compound  space group  functional  result
VFeAl  I4mm  r2SCAN  cohesive energy 4.51 eV/atom; states at Fermi level 0.72 per eV per atom; unenhanced Sommerfeld coefficient 5.07 mJ/(mol K²); density 5.77 g/cm³
In4Bi  C2/m  r2SCAN+rVV10  cohesive energy 2.60 eV/atom; states at Fermi level 0.42 per eV per atom; unenhanced Sommerfeld coefficient 4.90 mJ/(mol K²); density 8.05 g/cm³; formation energy with spin-orbit coupling 0.022 eV/atom
VCu5Zn4  P4/mmm  r2SCAN  cohesive energy 3.07 eV/atom; states at Fermi level 0.28 per eV per atom; unenhanced Sommerfeld coefficient 6.5 mJ/(mol K²); density 8.34 g/cm³
K2CeThTe4  P2/m  r2SCAN+rVV10  cohesive energy 4.34 eV/atom; states at Fermi level 0.70 per eV per atom; unenhanced Sommerfeld coefficient 13.12 mJ/(mol K²); density 5.42 g/cm³; formation energy with spin-orbit coupling -1.513 eV/atom
Y2V4Al3N3  C2/c  r2SCAN  cohesive energy 5.37 eV/atom; states at Fermi level 0.45 per eV per atom; unenhanced Sommerfeld coefficient 12.6 mJ/(mol K²); density 5.02 g/cm³
ordered Mg0.5Zn0.5In7  P4/mmm  r2SCAN  cohesive energy 2.29 eV/atom; states at Fermi level 0.36 per eV per atom; unenhanced Sommerfeld coefficient 6.80 mJ/(mol K²); density 7.02 g/cm³
AmSeS  P21/c  r2SCAN  cohesive energy 4.25 eV/atom; states at Fermi level 1.04 per eV per atom; unenhanced Sommerfeld coefficient 7.32 mJ/(mol K²); density 8.69 g/cm³; formation energy with spin-orbit coupling -1.688 eV/atom
YbMnSi  Pnma  r2SCAN  cohesive energy 3.87 eV/atom; states at Fermi level 0.71 per eV per atom; unenhanced Sommerfeld coefficient 4.98 mJ/(mol K²); density 7.41 g/cm³; formation energy with spin-orbit coupling -0.583 eV/atom
Bi2Te  P-3m1  r2SCAN+rVV10  cohesive energy 2.68 eV/atom; states at Fermi level 0.04 per eV per atom; unenhanced Sommerfeld coefficient 0.30 mJ/(mol K²); density 8.63 g/cm³; formation energy with spin-orbit coupling -0.119 eV/atom
Bi16Te3  R-3m  r2SCAN+rVV10  cohesive energy 2.61 eV/atom; states at Fermi level 0.06 per eV per atom; unenhanced Sommerfeld coefficient 2.9 mJ/(mol K²); density 9.24 g/cm³; formation energy with spin-orbit coupling -0.052 eV/atom
CaIn5Al  P4/mmm  r2SCAN  cohesive energy 2.72 eV/atom; states at Fermi level 0.36 per eV per atom; unenhanced Sommerfeld coefficient 5.88 mJ/(mol K²); density 5.94 g/cm³
ordered Sr0.9375Ca0.0625  P4/mmm  r2SCAN  cohesive energy 1.81 eV/atom; states at Fermi level 0.69 per eV per atom; unenhanced Sommerfeld coefficient 1.63 mJ/(mol K²); density 2.50 g/cm³
Hf5Zn4In  P4/mmm  r2SCAN  cohesive energy 4.22 eV/atom; states at Fermi level 0.40 per eV per atom; unenhanced Sommerfeld coefficient 9.4 mJ/(mol K²); density 11.45 g/cm³; formation energy with spin-orbit coupling -0.212 eV/atom
In5Se  C2/m  r2SCAN  cohesive energy 2.59 eV/atom; states at Fermi level 0.35 per eV per atom; unenhanced Sommerfeld coefficient 4.92 mJ/(mol K²); density 6.54 g/cm³
K2UNp2Te6  C2/m  r2SCAN+rVV10  cohesive energy 4.26 eV/atom; states at Fermi level 0.09 per eV per atom; unenhanced Sommerfeld coefficient 2.4 mJ/(mol K²); density 6.02 g/cm³; formation energy with spin-orbit coupling -1.254 eV/atom
CePu2S3  P-3m1  r2SCAN  cohesive energy 5.45 eV/atom; states at Fermi level 0.52 per eV per atom; unenhanced Sommerfeld coefficient 7.32 mJ/(mol K²); density 8.72 g/cm³; formation energy with spin-orbit coupling -2.192 eV/atom
AgIn6Sn  P-1  r2SCAN  cohesive energy 2.53 eV/atom; states at Fermi level 0.41 per eV per atom; unenhanced Sommerfeld coefficient 7.76 mJ/(mol K²); density 6.95 g/cm³; formation energy with spin-orbit coupling 0.034 eV/atom
K2CrNpTe4  P2/m  r2SCAN+rVV10  cohesive energy 3.62 eV/atom; states at Fermi level 0.20 per eV per atom; unenhanced Sommerfeld coefficient 3.84 mJ/(mol K²); density 5.49 g/cm³; formation energy with spin-orbit coupling -1.028 eV/atom
CaCrIn5  P4/mmm  r2SCAN  cohesive energy 2.73 eV/atom; states at Fermi level 0.36 per eV per atom; unenhanced Sommerfeld coefficient 5.88 mJ/(mol K²); density 6.44 g/cm³
Hf3MnIr2  Cmmm  r2SCAN  cohesive energy 6.83 eV/atom; states at Fermi level 0.28 per eV per atom; unenhanced Sommerfeld coefficient 4.02 mJ/(mol K²); density 16.09 g/cm³; formation energy with spin-orbit coupling -0.741 eV/atom
In2Al  C2/c  r2SCAN  cohesive energy 2.71 eV/atom; states at Fermi level 0.41 per eV per atom; unenhanced Sommerfeld coefficient 2.88 mJ/(mol K²); density 6.08 g/cm³
CaIn6Bi  Cmmm  r2SCAN  cohesive energy 2.50 eV/atom; states at Fermi level 0.50 per eV per atom; unenhanced Sommerfeld coefficient 9.44 mJ/(mol K²); density 7.07 g/cm³; formation energy with spin-orbit coupling -0.154 eV/atom
Ti3Mn2Ga  P4/mmm  r2SCAN  cohesive energy 4.17 eV/atom; states at Fermi level 0.45 per eV per atom; unenhanced Sommerfeld coefficient 6.36 mJ/(mol K²); density 6.43 g/cm³
In13Bi3  Amm2  r2SCAN  cohesive energy 2.34 eV/atom; states at Fermi level 0.39 per eV per atom; unenhanced Sommerfeld coefficient 14.9 mJ/(mol K²); density 7.89 g/cm³; formation energy with spin-orbit coupling 0.031 eV/atom